DFT results

## BaAu$_{2}$Ge$_{2}$ in I4/mmm, no. 139
r2SCAN results
interband ε2 (3 eV): 16
interband ε2 (5 eV): 6.3

## Sc$_{6}$AsP$_{3}$S$_{2}$ in C2/m, no. 12
r2SCAN results
nearest neighbours (Sc–P): 2.61 Å
nearest neighbours (Sc–S): 2.67 Å
nearest neighbours (Sc–As): 2.69 Å

## CdI2-type hafnium(IV) selenide, substitutional F impurity at the Se site
r²SCAN+rVV10 with HSE06 band edges results
remark: further charges may be stable
transition level above valence band (+1/0): 1.14 eV
transition level below conduction band (+1/0): 0.01 eV

## K$_{2}$ScSi$_{4}$O$_{10}$F in I4/m, no. 87
r2SCAN results
bulk over shear modulus: 1.83
longitudinal sound speed: 7.02 km/s
transverse sound speed: 3.95 km/s
mean sound speed: 4.39 km/s
Debye temperature: 539 K
minimum lattice thermal conductivity: 1.4 W/(m K)

## BiCuZrS$_{4}$ in Imma, no. 74
r²SCAN with spin–orbit coupling results
remark: The undoped crystal's own electrons and holes change the coefficient by 10 μV/K or more up to 10¹⁹ per cm³ at 600 K and up to 10²⁰ at 900 K, and the second set's often at heavier doping and lower temperature too. Those values, of which some even have their sign reversed, hang on the gap, and on giving electrons and holes the same relaxation time. r2SCAN usually makes a gap too narrow. HSE06 gives these bands a gap of 0.87 eV
undoped conductivity over relaxation time (300 K): 0.00064 ×10¹⁸ per Ω m s
undoped conductivity over relaxation time (600 K): 0.084 ×10¹⁸ per Ω m s
undoped conductivity over relaxation time (900 K): 0.58 ×10¹⁸ per Ω m s

## Mo3W2Ru in P4/mmm
r2SCAN results
resistivity times mean free path, ρλ (along c): 10.84 10⁻¹⁶ Ω m²

## Tl2CuHgCl6 in C2/m
r²SCAN+U+rVV10 results
formation energy: -0.93 eV/atom

## Ba$_{2}$SrWO$_{6}$ in Pn$\bar{3}$, no. 201
r2SCAN results
electrons per atom (filled shells, Ba 5p): 5.9
band centre from the valence band top (filled shells, Ba 5p): -10.93 eV
electrons per atom (filled shells, W 5d): 3.0
band centre from the valence band top (filled shells, W 5d): -3.74 eV
electrons per atom (filled shells, O 2p): 5.1
band centre from the valence band top (filled shells, O 2p): -1.69 eV

## LaInGa in P3m1, no. 156
r2SCAN results
formation energy: -0.71 eV/atom

## CsSF$_{5}$ in P2$_{1}$/m, no. 11
r2SCAN results
quadrupole coupling size (S): 23.1 MHz
highest NQR line (S): 11.6 MHz

## Zn2TiON2 in P63mc
r2SCAN results
remark: without LO-TO splitting
highest zone-center phonon frequency: 777 cm-1

## crystalline Nb$_{3}$MoN$_{4}$ gate electrode on ZrO$_{2}$, with 4.5 O/nm² at the interface
r2SCAN results
remark: a learned potential made the glass; this method failed its lab check
effective work function: 4.630 eV

## ZrPt7 in I4/mmm
r2SCAN results
electrons per atom (filled shells, Zr 4d): 2.9
band centre from the Fermi level (filled shells, Zr 4d): -3.88 eV
electrons per atom (filled shells, Pt 5d): 8.9
band centre from the Fermi level (filled shells, Pt 5d): -3.45 eV

## ZnHgSTe in Pmm2, no. 25
PET-OMAD-S (machine-learned potential) results
lowest optical phonon at the zone centre (negative if imaginary): 16.64 cm⁻¹

## Au$_{8}$Al$_{2}$Ge in C2/m, no. 12
r2SCAN results
elastic constant (C44): 32.7 GPa
elastic constant (C55): 16.1 GPa
elastic constant (C66): 29.1 GPa
elastic constant (C15): -6.6 GPa
elastic constant (C25): -0.7 GPa
elastic constant (C35): -5.7 GPa

## Ag$_{2}$CdSnTe$_{2}$Se$_{2}$ in Fmm2, no. 42
r²SCAN with spin–orbit coupling results
remark: The undoped crystal's own electrons and holes change the coefficient by 10 μV/K or more up to 10¹⁹ per cm³ at 300 K, up to 10²⁰ at 600 K and up to 10²⁰ at 900 K, and the second set's often at heavier doping and lower temperature too. Those values, of which some even have their sign reversed, hang on the gap, and on giving electrons and holes the same relaxation time. r2SCAN usually makes a gap too narrow. HSE06 gives these bands a gap of 0.35 eV
undoped conductivity over relaxation time (300 K): 0.48 ×10¹⁸ per Ω m s
undoped conductivity over relaxation time (600 K): 1.6 ×10¹⁸ per Ω m s
undoped conductivity over relaxation time (900 K): 3.3 ×10¹⁸ per Ω m s

## Li2UTe3 in C2/m
HSE06 results
largest spin moment on one atom: 2.029 μB

## Ta$_{4}$Cu$_{2}$N in Fd$\bar{3}$m, no. 227
r2SCAN results
reflectance (450 nm): 47 %
reflectance (550 nm): 51 %
reflectance (633 nm): 59 %
reflectance (650 nm): 59 %

## Ba$_{2}$CrN$_{3}$ in P$\bar{1}$, no. 2
r2SCAN results
energy above hull: 0.0 meV/atom
cohesive energy: 4.70 eV/atom
density: 5.68 g/cm³

## Pd3Se8 in P21
r2SCAN results
formation energy: -0.26 eV/atom

## Na$_{3}$Ca$_{3}$AlP$_{4}$ in P6$_{3}$mc, no. 186, for T = 300 K
r2SCAN results
median free path (heat carriers): 31 nm
median speed (heat carriers): 3.2 km/s
median lifetime (heat carriers): 10 ps

## amorphous Si-Zr-Mg-O-N (cation ratio Si:Zr:Mg = 66:19:15, N/(N+O) = 0.35)
r²SCAN+rVV10 results
remark: a learned potential made the glass
density: 3.35 g/cm³

## LiCaGe$_{2}$ in Pnma, no. 62
r2SCAN results
plasma frequency: 2.78 eV
rms Fermi velocity: 4.38 ×10⁵ m/s
resistivity times mean free path: 29.2 ×10⁻¹⁶ Ω m²
lowest plasma frequency: 2.05 eV
highest plasma frequency: 3.77 eV
resistivity times mean free path along best axis: 17.5 ×10⁻¹⁶ Ω m²

## AgIn$_{3}$Te$_{4}$ in P$\bar{4}$m2, no. 115
r²SCAN with spin–orbit coupling results
valence spin splitting: 7 meV
valence spin splitting coefficient α: 0.23 eV Å
conduction spin splitting: 0.00 meV
conduction spin splitting coefficient α: 0.27 eV Å